{"compound": "TiSnSe4", "space_group": "P2/m", "system": "Sb substituting for Sn, 1 in 4", "method": "LDA", "electronic density of states near the Fermi level (within about 0.4 eV) [states/eV per atom]": 0.348}
{"compound": "CaCrS4", "space_group": "I4_1/amd, No. 141", "method": "GGA-PBEsol", "E_form [eV atom⁻¹]": -0.83}
{"compound": "Ti8N", "space_group": "P-3m1, No. 164", "method": "GGA-PBE", "net magnetization [μB/atom]": 0.00}
{"compound": "PdICl", "space_group": "P21/c", "method": "HSE06", "computed direct band gap [eV]": 1.95}
{"compound": "antifluorite Mg2Ge", "space_group": "Fm-3m", "method": "HSE06", "remark": "without LO-TO splitting", "highest Γ-point phonon frequency [cm-1]": 259}
{"compound": "CsNaAu", "space_group": "Cmcm, No. 63", "method": "r2SCAN, for the best-conducting or the mean polarisation", "photon energy at which the imaginary part of the interband dielectric function reaches 1 (highest-conductivity polarization or polarization average) [eV]": 0.41}
{"compound": "HfTa3Al2C2", "space_group": "P3m1", "method": "GGA-PBE", "E_form [eV atom⁻¹]": -0.62}
{"compound": "BaCu2O2", "space_group": "I4/mmm, No. 139", "method": "PBEsol+U", "me* [mₑ]": 0.24}
{"compound": "purple gold (AuAl2)", "method": "GGA-PBEsol", "ρ_calc [g/cm3]": 7.70, "electronic DOS g(EF) [per eV per atom]": 0.30, "measured": "density 7.5 g/cm³ (C1)"}
{"compound": "Zr2Ti7O9", "space_group": "P-62m, No. 189", "method": "GGA-PBE", "average volume per atom [Å³ per atom]": 11.1}
{"compound": "MgBe2N2", "space_group": "P-3m1, No. 164", "system": "at 3 GPa", "method": "GGA-PBEsol", "remark": "without LO-TO splitting", "highest Γ-point phonon frequency [cm-1]": 805}
{"compound": "PbPtO3", "space_group": "Cmcm, No. 63", "method": "r²SCAN", "average volume per atom [Å³ per atom]": 13.1}
{"compound": "HfTaVC2", "space_group": "R3m", "method": "GGA-PBEsol", "electronic density of states near the Fermi level (within about 0.2 eV) [states/eV per atom]": 0.395, "Drude plasma energy ħω_p averaged over directions [eV]": 2.639, "ħω_p,ab [eV]": 2.664, "free-carrier plasma energy in the c direction [eV]": 2.586, "⟨ρλ⟩ (orientational average) [10⁻¹⁶ Ω m²]": 20.53, "(ρλ)_ab [10⁻¹⁶ Ω m²]": 19.61}
{"compound": "LiTiIrPt", "space_group": "F-43m, No. 216", "method": "r²SCAN", "net magnetization [μB/atom]": 0.00}
{"compound": "TaWC2", "space_group": "P-6m2, No. 187", "method": "WC", "average volume per atom [Å³ per atom]": 10.8}
{"compound": "ordered CsSr0.5Ca0.5Bi", "space_group": "Pccm, No. 49", "method": "r2SCAN+rVV10", "net magnetization [μB/atom]": 0.00}
{"compound": "Ti2InC", "space_group": "P6_3/mmc, No. 194", "system": "+2% biaxial strain in (0001), no Poisson relaxation", "method": "GGA-PBEsol", "electronic density of states near the Fermi level (within about 0.2 eV) [states/eV per atom]": 0.312, "average in-plane stress (σxx + σyy)/2 (tensile > 0) [GPa]": 6.875}
{"compound": "Hf2VB6", "space_group": "R-3m, No. 166", "method": "PET-OMAD-S (machine-learned potential)", "bulk modulus K [GPa]": 240}
{"compound": "LaAgBi2", "space_group": "P4/nmm, No. 129", "system": "wavelength: 633, thickness: 10", "method": "r²SCAN", "C*": 1, "total solar absorptance of a smooth, flat surface [%]": 46, "luminous transmittance T_lum at a film thickness of 10 nm [%]": 22, "width of the photon-energy interval showing hyperbolic behaviour [eV]": 0.65}
{"compound": "Ca2AgPCl2", "space_group": "P6_3/mmc, No. 194", "method": "r2SCAN+rVV10", "ρ_calc [g/cm3]": 3.27, "decomposition energy (negative if stable) [meV/atom]": 73, "cohesive energy [eV atom⁻¹]": 4.07}
{"compound": "Li2CuPb", "space_group": "F-43m, No. 216", "system": "constrained to the Li2CuSn lattice", "method": "rVV10", "electronic density of states near the Fermi level (within about 0.2 eV) [states/eV per atom]": 0.256, "avg. Fermi velocity vF [10⁵ m/s]": 10.28}
{"compound": "Nb2CSn MAX phase", "method": "GGA-PBEsol", "phonon-limited basal-plane resistivity at 300 K [micro-ohm cm]": 12.18, "phonon-limited electrical resistivity ρc at 300 K [micro-ohm cm]": 25.61, "electron-phonon coupling parameter": 0.403, "electron mean free path at 300 K [nm]": 7.809, "measured": "resistivity 58 μΩ cm (300 K)"}
{"compound": "KBi", "space_group": "P21/c", "method": "HSE06", "computed bandgap energy [eV]": 0.81}
{"compound": "lithium phosphide (Li3P)", "space_group": "Fm-3m, No. 225", "method": "GGA-PBE", "Voigt-Reuss-Hill Poisson ratio ν_VRH": 0.171, "isotropic aggregate VP [km s⁻¹]": 7.601, "transverse acoustic velocity vT in polycrystalline form [km s⁻¹]": 4.787, "θD from elastic constants [K]": 666.4}